DFT results

r²SCAN + spin-orbit coupling predicts that electrons in the conduction band of trigonal LaGaTeO$_{6}$ (P-31c) has an absolute Seebeck coefficient S(T = 300 K) at doping level N = 1e+18 cm⁻³ of -423 uV/K, an absolute Seebeck coefficient S(T = 300 K) at doping level N = 1e+19 cm⁻³ of -231 uV/K, an absolute Seebeck coefficient S(T = 300 K) at doping level N = 1e+20 cm⁻³ of -82 uV/K and an absolute Seebeck coefficient S(T = 300 K) at doping level N = 1e+21 cm⁻³ of -12 uV/K. HSE06 + spin-orbit coupling predicts that electrons in the conduction band of beta-BiB$_{3}$O$_{6}$ (remark: The electrons are so heavy that they may hop rather than move in bands, which the calculation assumes) has an absolute Seebeck coefficient S(T = 300 K) at doping level N = 1e+18 cm⁻³ of -753 uV/K, an absolute Seebeck coefficient S(T = 300 K) at doping level N = 1e+19 cm⁻³ of -555 uV/K, an absolute Seebeck coefficient S(T = 300 K) at doping level N = 1e+20 cm⁻³ of -356 uV/K and an absolute Seebeck coefficient S(T = 300 K) at doping level N = 1e+21 cm⁻³ of -156 uV/K. r²SCAN + spin-orbit coupling predicts that p-type transport in triclinic C$_{2}$H$_{8}$Li$_{2}$N$_{10}$O$_{3}$ (P-1) (remark: The holes are so heavy that they may hop rather than move in bands, which the calculation assumes) has an absolute Seebeck coefficient S(T = 300 K) at doping level N = 1e+18 cm⁻³ of 734 uV/K, an absolute Seebeck coefficient S(T = 300 K) at doping level N = 1e+19 cm⁻³ of 536 uV/K, an absolute Seebeck coefficient S(T = 300 K) at doping level N = 1e+20 cm⁻³ of 336 uV/K and an absolute Seebeck coefficient S(T = 300 K) at doping level N = 1e+21 cm⁻³ of 123 uV/K. HSE06 + spin-orbit coupling gives p-type transport in B1 RbCl an absolute Seebeck coefficient S(T = 300 K) at doping level N = 1e+18 cm⁻³ of 740 uV/K, an absolute Seebeck coefficient S(T = 300 K) at doping level N = 1e+19 cm⁻³ of 542 uV/K, an absolute Seebeck coefficient S(T = 300 K) at doping level N = 1e+20 cm⁻³ of 348 uV/K and an absolute Seebeck coefficient S(T = 300 K) at doping level N = 1e+21 cm⁻³ of 179 uV/K. r²SCAN + spin-orbit coupling predicts that electrons in MoO3 (Pnma) has an absolute Seebeck coefficient S(T = 300 K) at doping level N = 1e+18 cm⁻³ of -605 uV/K, an absolute Seebeck coefficient S(T = 300 K) at doping level N = 1e+19 cm⁻³ of -409 uV/K, an absolute Seebeck coefficient S(T = 300 K) at doping level N = 1e+20 cm⁻³ of -225 uV/K and an absolute Seebeck coefficient S(T = 300 K) at doping level N = 1e+21 cm⁻³ of -60 uV/K. HSE06 + spin-orbit coupling predicts that holes in orthorhombic SiP2 (Pbam) has an absolute Seebeck coefficient S(T = 300 K) at doping level N = 1e+18 cm⁻³ of 551 uV/K, an absolute Seebeck coefficient S(T = 300 K) at doping level N = 1e+19 cm⁻³ of 355 uV/K, an absolute Seebeck coefficient S(T = 300 K) at doping level N = 1e+20 cm⁻³ of 172 uV/K and an absolute Seebeck coefficient S(T = 300 K) at doping level N = 1e+21 cm⁻³ of 43 uV/K. HSE06 + spin-orbit coupling gives p-type transport in tetragonal Ga$_{2}$TeS$_{2}$ (I4$_{1}$md) an absolute Seebeck coefficient S(T = 300 K) at doping level N = 1e+18 cm⁻³ of 521 uV/K, an absolute Seebeck coefficient S(T = 300 K) at doping level N = 1e+19 cm⁻³ of 334 uV/K, an absolute Seebeck coefficient S(T = 300 K) at doping level N = 1e+20 cm⁻³ of 204 uV/K and an absolute Seebeck coefficient S(T = 300 K) at doping level N = 1e+21 cm⁻³ of 121 uV/K. r²SCAN + spin-orbit coupling predicts that p-type transport in tetragonal Nb$_{2}$NiRuSn$_{2}$ (I-42d) (remark: The undoped crystal's own electrons and holes change the coefficient by 10 μV/K or more up to 10¹⁹ per cm³ at 600 K and up to 10²⁰ at 900 K, and the second set's often at heavier doping and lower temperature too. Those values, of which some even have their sign reversed, hang on the gap, and on giving electrons and holes the same relaxation time. HSE06 gives these bands a gap of 0.58 eV) has an absolute Seebeck coefficient S(T = 300 K) at doping level N = 1e+18 cm⁻³ of 406 uV/K, an absolute Seebeck coefficient S(T = 300 K) at doping level N = 1e+19 cm⁻³ of 217 uV/K, an absolute Seebeck coefficient S(T = 300 K) at doping level N = 1e+20 cm⁻³ of 80 uV/K and an absolute Seebeck coefficient S(T = 300 K) at doping level N = 1e+21 cm⁻³ of 100 uV/K. HSE06 + spin-orbit coupling predicts that electrons in the conduction band of β-AgBiSe$_{2}$ has an absolute Seebeck coefficient S(T = 300 K) at doping level N = 1e+18 cm⁻³ of -350 uV/K, an absolute Seebeck coefficient S(T = 300 K) at doping level N = 1e+19 cm⁻³ of -175 uV/K, an absolute Seebeck coefficient S(T = 300 K) at doping level N = 1e+20 cm⁻³ of -71 uV/K and an absolute Seebeck coefficient S(T = 300 K) at doping level N = 1e+21 cm⁻³ of -28 uV/K.